{"compound": "rhombohedral Mn2FeNbO6", "space_group": "R3", "method": "r2SCAN+U", "spontaneous electric polarisation (Ps) [μC cm⁻²]": 83.1, "upper-bound estimate of the polarization reversal barrier Eb [meV atom⁻¹]": 30.0, "upper limit on the depth of the polar energy well [meV atom⁻¹]": 30.0, "upper limit of the intrinsic coercive field [MV/cm]": 13.5, "energy difference ΔE (non-polar reference minus polar structure) [meV atom⁻¹]": 30.0}
{"compound": "orthorhombic Sr2ZnAs2", "space_group": "Cmc21", "method": "r2SCAN+rVV10", "spontaneous electric polarisation (Ps) [μC cm⁻²]": 11.0, "upper-bound estimate of the polarization reversal barrier Eb [meV atom⁻¹]": 63.3, "upper limit on the depth of the polar energy well [meV atom⁻¹]": 63.3, "upper limit of the intrinsic coercive field [MV/cm]": 46.0, "energy difference ΔE (non-polar reference minus polar structure) [meV atom⁻¹]": 63.3}